Compound & Space group & Case & Theory & Remark & Result & observed \\
\hline
Sc-Ga compound ScGa & Pnma & at the lattice parameters of ScSi & MACE-MPA-0 (machine-learned potential) & - & Hill-averaged shear modulus G_H 36.16 GPa; VRH Young's modulus 98.77 GPa; Poisson's ratio ν_H in the Hill approximation 0.366; longitudinal sound speed in the polycrystalline material 5.687 km s⁻¹; speed of sound (shear waves, polycrystal) 2.617 km s⁻¹; θ_D from the mean sound velocity 334.8 K & - \\
barium strontium cadmium antimonide BaSrCdSb₂ & Cm & - & SevenNet-0 (machine-learned potential) & doubtful: it relaxed to a cell whose proportions differ from the given one's by over 8% & Hill-averaged shear modulus G_H 9.23 GPa; VRH Young's modulus 24.53 GPa; Γ-point frequency of the computational cell's topmost phonon branch 122.6 cm^-1; enthalpy of mixing ΔH_mix from the Cmc21 end members Ba₂CdSb₂ and Sr₂CdSb₂ 2.904 meV atom⁻¹; Poisson's ratio ν_H in the Hill approximation 0.329; longitudinal sound speed in the polycrystalline material 2.654 km s⁻¹ & - \\
strontium zinc oxide Sr₅ZnO₆ & C2/m & - & DFT (PBEsol) & - & Hill-averaged shear modulus G_H 47.17 GPa; VRH Young's modulus 119.4 GPa; Poisson's ratio ν_H in the Hill approximation 0.266; longitudinal sound speed in the polycrystalline material 5.296 km s⁻¹; speed of sound (shear waves, polycrystal) 2.992 km s⁻¹ & - \\
Ca2SiO4 & I4/mmm & at 16 GPa & vdW-DF3-opt2 & - & Hill-averaged shear modulus G_H 129.7 GPa; VRH Young's modulus 328.9 GPa; C11 395.4 GPa; C12 143.3 GPa; C13 153.6 GPa & Ca2SiO4 (phase not stated) at ambient pressure: Young's modulus = 140 GPa \\